Hf₃Cu₄Si₄ in C2/m, As_Si center (3-fold site), 1 out of 12 by HSE06 => N(E) within ~0.4 eV of EF 0.318 states/eV per atom
NiCuP₂ in P3̄m1 by AM05 => N(E) within ~0.4 eV of EF 0.342 states/eV per atom
Y₂PdGa in P2₁/m by PBEsol => N(E) within ~0.4 eV of EF 0.679 states/eV per atom
Sc₈As₃Te₄S in R3̄m by vdW-DF3-opt1 => N(E) within ~0.4 eV of EF 0.495 states/eV per atom
ordered NbAs₀.₁₂₅P₀.₈₇₅ in Amm2, C_P center (site 3 of 5), 1 out of 14 by PBEsol => N(E) within ~0.4 eV of EF 0.351 states/eV per atom
MnNbCo₄ in Pmma, periodic 2/2 multilayer by OFR2 => N(E) within ~0.4 eV of EF 1.135 states/eV per atom, spin polarisation of the electronic states near the Fermi level -32.54 %, maximum atom-resolved spin moment 3.605 Bohr magnetons
Y2PdCu3Ga4 in P-4m2 by PBEsol => N(E) within ~0.4 eV of EF 0.496 states/eV per atom
Ti₃Au in P4/mmm by SCAN => N(E) within ~0.4 eV of EF 0.951 states/eV per atom
NbMo₂CrN₄ in P3m1, Sb_Nb center, 1 out of 4 by HSE06 => N(E) within ~0.4 eV of EF 0.341 states/eV per atom
CePd₂Al₃In₅ in Cm, biaxially strained by -3% in the (100) plane by r2SCAN => N(E) within ~0.4 eV of EF 0.386 states/eV per atom, spin polarisation of the electronic states near the Fermi level 27.86 %, maximum atom-resolved spin moment 0.974 Bohr magnetons
MoMnIr₂ in P4/mmm, Va_Mo (q = 0) center, simulation box of 32 atoms by r2SCAN (remark: doubtful) => N(E) within ~0.4 eV of EF 0.693 states/eV per atom, spin polarisation of the electronic states near the Fermi level -16.76 %, M_tot per cell 14.47 Bohr magnetons, maximum atom-resolved spin moment 3.037 Bohr magnetons
ScCr₂B₆ in P6/mmm by r2SCAN => N(E) within ~0.4 eV of EF 0.365 states/eV per atom, spin polarisation of the electronic states near the Fermi level 53.15 %, Voigt–Reuss–Hill shear modulus 202.9 GPa, modulus of elasticity (Hill average) 461.6 GPa, C11 565.7 GPa, C12 83.10 GPa